Calculated properties

Within PET-OMat-S (machine-learned potential), AlB4Mg (space group #191) is found to have a unit cell volume of 53.76 Å³ and a number of atoms in the cell of 6.